Computed values

Crystal	Symmetry	Method	Result
Ba₂CdBi₂	Cmc2₁, No. 36	PBEsol	unit cell volume (Z = 4) 768.0 Å³
CrPt2Ni	P4/mmm	SevenNet-l3i5 (machine-learned potential)	unit cell volume 54.95 Å³; number of formula units Z 1
wurtzite GaN	P63mc	r2SCAN+D4	unit cell volume 45.04 Å³; number of formula units Z 2
Na₂HfS₃	Fddd, No. 70	r2SCANh	unit cell volume (96 atoms) 1972 Å³
Ge₄SF₆	R3, No. 146	SevenNet-l3i5+D3(BJ) (machine-learned potential)	unit cell volume (hexagonal axes, Z = 3) 592.8 Å³
K₂Mo₃O₁₀	C2/c, No. 15	r2SCAN	unit cell volume (60 atoms) 977.4 Å³; volume per atom 16.29 Å³
MoWRh₆Al₄	I4/mmm, No. 139	PET-OMat-S (machine-learned potential)	unit cell volume (24 atoms) 333.9 Å³; volume per atom 13.91 Å³
Th3Ni3P4	I-43d	r2SCAN	unit cell volume 728.0 Å³; number of formula units Z 4
Hf₂Fe₂IrRhIn₂	P-4m2, No. 115	PET-OMat-S (machine-learned potential)	unit cell volume (Z = 1) 129.5 Å³
CsBa₅Ru₂H₁₂OF	P4/m, No. 83	r2SCAN	unit cell volume (22 atoms) 332.4 Å³
NaTaF₆	R-3, No. 148	r2SCAN	unit cell volume (hexagonal axes, 24 atoms) 392.2 Å³; volume per atom 16.34 Å³
RbLaZr2O6	Amm2	MACE-MPA-0 (machine-learned potential)	unit cell volume 298.4 Å³; number of atoms in the cell 20
VFe₂NiPt₂	I4mm, No. 107	PBEsol	unit cell volume (24 atoms) 305.2 Å³; volume per atom 12.72 Å³
PbSi₂C₂Sn	P3m1, No. 156	PBEsol	unit cell volume 203.3 Å³; number of formula units Z 2
ScO₂	P-1, No. 2	PBEsol	unit cell volume (Z = 3) 97.04 Å³; volume per atom 10.78 Å³
Ta₄SeS	P4/nmm, No. 129	LDA	unit cell volume 204.4 Å³; number of formula units Z 2; volume per atom 17.03 Å³
MgRuRhIrGeSi	Pnma, No. 62	r2SCAN	unit cell volume 327.8 Å³; number of formula units Z 4
omega-phase Ti	-	PBEsol	unit cell volume 49.17 Å³; number of atoms in the cell 3; volume per atom 16.39 Å³
Ca₂AuAs	Fm-3m, No. 225	vdW-DF3-opt2	unit cell volume (Z = 4) 370.7 Å³; volume per atom 23.17 Å³
ScRuIn5	P4/mmm	r2SCAN	unit cell volume 152.9 Å³; number of formula units Z 1; volume per atom 21.84 Å³
CsNdTe2	P63/mmc	vdW-DF-cx	unit cell volume 321.0 Å³; number of atoms in the cell 8
Ca₄Ag₃In	R-3m, No. 166	LDA	unit cell volume (hexagonal axes) 566.2 Å³; number of atoms in the cell 24; volume per atom 23.59 Å³
BaPtTeO₆	P312, No. 149	r2SCANh	unit cell volume (Z = 1) 138.2 Å³
Sr4Zn3HgAs4	P1	MACE-MPA-0 (machine-learned potential)	unit cell volume 321.2 Å³; number of formula units Z 1; volume per atom 26.77 Å³
LaCu5S4	P2/m	PBE	unit cell volume 181.1 Å³; number of formula units Z 1; volume per atom 18.11 Å³
CaBi₂	Cmcm, No. 63	r2SCANh	unit cell volume 372.7 Å³; number of atoms in the cell 12
Sr2SnWO6	P-1	r2SCAN	unit cell volume 308.8 Å³; number of atoms in the cell 20
Ni5O4(AsO4)2	C2/m	r2SCAN	unit cell volume 400.1 Å³; number of formula units Z 2
rhombohedral Bi	R-3m, No. 166	LDA	unit cell volume (hexagonal axes) 203.4 Å³; number of atoms in the cell 6
InAlTe₂	I4/mcm, No. 140	rev-vdW-DF2	unit cell volume 485.8 Å³; number of formula units Z 4
Li4Mg2AuGa	R3m	PBE	unit cell volume (hexagonal axes, 24 atoms) 413.7 Å³
Zn₂SeTe	R3m, No. 160	PET-MAD-S 1.6 (machine-learned potential)	unit cell volume (hexagonal axes) 1228 Å³; number of formula units Z 12